DFT results

MgZn3O4 (Cm) by r²SCAN+rVV10 => unit cell volume 187.8 Å³, number of formula units Z 2, volume per atom 11.74 Å³